Calculated properties

With DFT-r2SCAN, we obtain for In2NbO3 (space group Cmcm) a volume of the unit cell (24 atoms) of 429.1 Å³.